* Ba<sub>2</sub>VO<sub>4</sub> (P2<sub>1</sub>/c): r²SCAN+U calculated bandgap of the Li-filled structure 1.41 eV